Computed values

| crystal | symmetry | system | experiment | theory | remark | result |
|---|---|---|---|---|---|---|
| orthorhombic BaPdGe₃ | Cmcm | - | - | r²SCAN | - | avg. Bader charge (Ba) 1.27 e; avg. Bader charge (Pd) -0.70 e; avg. Bader charge (Ge) -0.19 e |
| tetragonal BeGaAlSe₄ | I-4 | 600 K | - | r²SCAN | - | phonon frequency below which 50% of the heat is carried for a grain size of 100 nm 60 cm⁻¹; phonon frequency below which 90% of the heat is carried for a grain size of 100 nm 123 cm⁻¹ |
| orthorhombic Ti₃InO | Cmcm | V(O)⁰ defect, 30 atoms per supercell, pure elements as reference | - | HSE06 | doubtful: it includes the strain energy of another functional's geometry | E_form 5.92 eV |
| InPSe2S2 | P1 | at 600 K | - | r²SCAN+rVV10 | - | median mean free path of heat carriers 21 nm; median group speed of heat-conducting phonon modes 1.9 km s⁻¹; median τ_ph (heat carriers) 11 ps |
| trigonal Ag₂NiTi₂S₆ | P-31m | - | - | r²SCAN | - | shear modulus G 18.7 GPa; Young's modulus of elasticity 51.6 GPa; negative ratio of transverse to axial strain 0.38; D_calc 4.61 g/cm³; bulk modulus B 68.3 GPa; universal anisotropic index 4.6 |
| rhombohedral GaGeS | R-3m | hole carriers | - | HSE06 + SOC | - | max. power factor/τ (Seebeck magnitude ≥ 100 μV/K, T = 300 K) 4.2 ×10¹⁰ W/(m K² s); max. power factor/τ (Seebeck magnitude ≥ 100 μV/K, T = 600 K) 11 ×10¹⁰ W/(m K² s) |
| tetragonal KNaLaNbO₅ | P4/nmm | 300 K | - | r²SCAN | - | lattice thermal conductivity along the a axis within a single 100 nm grain 2.5 W m-1 K-1; b-axis lattice thermal conductivity of a single 100 nm grain 2.5 W m-1 K-1; intragrain lattice thermal conductivity along c for a grain size of 100 nm 1.6 W m-1 K-1 |
| triclinic C₁₄H₁₂ClIN₂O₄ | P-1 | - | - | r²SCAN+rVV10 | - | magnitude of the Cl quadrupole coupling constant 69.3 MHz; Cl NQR frequency ν_NQR (highest line) 34.9 MHz |
| tetragonal RbCuC₂ | P4/mmm | - | - | HSE06+BSE | - | 50th-percentile optical transition energy 3.978 eV |
| orthorhombic Sr₂ZnO₃ | Pnma | conduction-band electrons | - | HSE06 + SOC | - | Seebeck coefficient α for a doping density of 1e+18/cm³ at 900 K -500 uV/K; Seebeck coefficient α for a doping density of 1e+19/cm³ at 900 K -304 uV/K; Seebeck coefficient α for a doping density of 1e+20/cm³ at 900 K -129 uV/K |
| tetragonal ZrSiO₄ | I4₁/amd | Y(Zr)–Al(Si) pair | - | HSE06 | the host may rearrange around Al_Si–Y_Zr(+1); shallow levels aren't counted | maximum stable charge 1 e |
| tetragonal LaCrC | P4/nmm | - | - | r²SCAN + SOC | - | orbital contribution to the Cr magnetic moment with spins oriented along the c axis -0.010 Bohr magnetons; orbital contribution to the Cr magnetic moment with spins oriented along the a axis -0.013 Bohr magnetons |
| tetragonal Tb₂O(SeO₃)₂ | P4₂/ncm | 300 K | - | r²SCAN | - | ω at 50% κ_ph accumulation 49 cm⁻¹; ω at 90% κ_ph accumulation 383 cm⁻¹ |
| tetragonal AgTa₂O₆ | P4/mmm | - | - | r²SCAN | - | Ag magnetic moment 0.17 Bohr magnetons |
| tetragonal BaLa₂ZnS₅ | I4/mcm | hole carriers | - | r²SCAN + SOC | - | Seebeck coefficient α for a doping density of 1e+18/cm³ at 900 K 703 uV/K; Seebeck coefficient α for a doping density of 1e+19/cm³ at 900 K 505 uV/K; Seebeck coefficient α for a doping density of 1e+20/cm³ at 900 K 310 uV/K; Seebeck coefficient α for a doping density of 1e+21/cm³ at 900 K 134 uV/K |
| double perovskite Ba₂InSbO₆ | - | - | - | r²SCAN | - | band gap E_g neglecting spin-orbit coupling (r2SCAN) 1.66 eV |
| monoclinic Cd₂TaNbO₇ | Cm | - | - | HSE06 | - | 50th-percentile optical transition energy 9.109 eV |
| trigonal ordered Ga₀.₂₅Al₀.₇₅As | P3m1 | - | - | r²SCAN+rVV10 | - | incompressibility 77 GPa |
| CaMg2S3 | Immm | (010) surface, 5.4 Å film | - | r²SCAN | - | E_vac − E_VBM 5.55 eV |
| orthorhombic Tb₃WB₇ | Cmcm | - | - | r²SCAN + SOC | The undoped crystal's own electrons and holes change the coefficient by 10 μV/K or more up to 10²¹ per cm³ at 300 K, up to 10²¹ at 600 K and up to 10²¹ at 900 K, and the second set's often at heavier doping and lower temperature too. Those values, of which some even have their sign reversed, hang on the overlap, and on giving electrons and holes the same relaxation time. r2SCAN can close a real gap. In the DFT code and without spin-orbit coupling, HSE06 gives these bands no gap | undoped thermopower at 300 K with ∇T along a -18 uV/K; undoped thermopower at 600 K with ∇T along a -4 uV/K; undoped thermopower at 900 K with ∇T along a -4 uV/K; intrinsic S_bb(300 K) 3 uV/K; intrinsic S_bb(600 K) 7 uV/K; intrinsic S_bb(900 K) 1 uV/K |
| triclinic MnPd₃As₂ | P-1 | - | - | r²SCAN | - | number of electrons in occupied 4p states per As atom 3.6; arsenic 4p band centre (filled states only, Fermi level at zero) -4.30 eV |
| tetragonal Y₂Pd₄InGa₃ | P-4m2 | - | - | r²SCAN | - | hyperbolic bandwidth 0.00 eV; average interband contribution to Im(ε) in the 800–2500 nm range 38 |
| double perovskite Ca₂ZnWO₆ | - | - | - | r²SCAN | - | shear modulus G 68 GPa; Young's modulus of elasticity 178 GPa |
| cubic Cs₂PrNpO₆ | Fm-3m | - | - | r²SCAN shifted to the HSE06 gap | - | E_onset (direct absorption, α = 10/μm) 3.98 eV; 589 nm absorption coefficient due to k-conserving transitions 0.00 per μm; ideal solar cell efficiency for a 0.5 μm thick absorber with direct absorption only 1.3 % |
| troilite FeS | - | - | density 4.76 g/cm³ (given as specific gravity); FeS (phase not stated): cohesive energy 792 kJ/mol (heats of formation) | r²SCAN | - | convex hull distance ΔE_hull 41 meV per atom; cohesive energy 4.32 eV per atom; D_calc 4.84 g/cm³ |
| orthorhombic HfZr₂NiRu₂Al₃ | Amm2 | - | - | r²SCAN | - | EFG tensor eigenvalue V_zz for Hf 13.4 ×10²¹ V/m²; (V_xx − V_yy)/V_zz at the Hf site 0.56; magnitude of the Hf quadrupole coupling constant 1088 MHz; Hf NQR frequency ν_NQR (highest line) 225 MHz; EFG tensor eigenvalue V_zz for Zr 5.00 ×10²¹ V/m²; (V_xx − V_yy)/V_zz at the Zr site 0.62 |
| monoclinic C₆O₂F₄ | P2₁/c | - | - | r²SCAN+D4 | - | enthalpy of formation -0.77 eV per atom |
| Ba2In2O5 | Ima2 | - | - | MACE-MPA-0 (machine-learned potential) | - | wavenumber of the lowest-lying optical phonon at the Brillouin zone centre (negative if imaginary) 75.04 cm⁻¹ |
| PdSnSe3 | C2/m | - | - | r²SCAN+rVV10 | - | theoretical direct band gap 1.12 eV; theoretical fundamental gap including spin–orbit effects 0.80 eV |
| (10-11)-oriented rhombohedral SmAu₃Al₇ surface | R-3c | outermost layer Al, subsurface AuAl and Sm and, on the other side, outermost layer Al, subsurface AuAl and Al | - | r²SCAN | - | surface energy averaged over both terminations 1.34 J m-2; mean direction-averaged surface stress (tensile positive) 0.3 N/m |
| trigonal SbTe | P-3m1 | I(Te) defect (site 2 of 3), 1-in-24 replacement | - | rev-vdW-DF2 | doubtful | energy of substitution 0.06 eV |
| half-Heusler LiBeN | - | - | - | r²SCAN | - | shear modulus G 105.1 GPa; Young's modulus of elasticity 260 GPa |